{"compound": "2H-molybdenum(IV) selenide", "system": "H at an interstitial site (Hᵢ)", "method": "r2SCAN+rVV10 with HSE06 band edges", "transition level above valence band (+1/0) [eV]": 1.05, "transition level below conduction band (+1/0) [eV]": 0.34, "transition level above valence band (0/-1) [eV]": 1.39, "transition level below conduction band (0/-1) [eV]": 0.00}
{"compound": "P₄ON₆", "space_group": "Pnnm", "system": "N monovacancy (V_N), site 8h at 0.18 0.88 0.3", "method": "DD-RSH-CAM", "remark": "further charges may be stable", "transition level above valence band (+1/0) [eV]": 2.82, "transition level below conduction band (+1/0) [eV]": 4.91, "transition level above valence band (0/-1) [eV]": 3.88, "transition level below conduction band (0/-1) [eV]": 3.86, "transition level above valence band (-1/-3) [eV]": 6.60, "transition level below conduction band (-1/-3) [eV]": 1.13}
{"compound": "Ga₃O₃(PO₄)", "space_group": "R3m", "system": "F at the O position (F_O), site 9b at 0.21 0.79 0.77", "method": "r2SCAN with HSE06 band edges", "transition level above valence band (+1/0) [eV]": 4.86, "transition level below conduction band (+1/0) [eV]": 0.58, "transition level above valence band (0/-1) [eV]": 4.86, "transition level below conduction band (0/-1) [eV]": 0.57}
{"compound": "CoNbO₄", "space_group": "C2/m", "system": "interstitial O (Oᵢ)", "method": "r2SCAN with HSE06 band edges", "remark": "further charges may be stable", "transition level above valence band (0/-2) [eV]": 2.30, "transition level below conduction band (0/-2) [eV]": 1.07}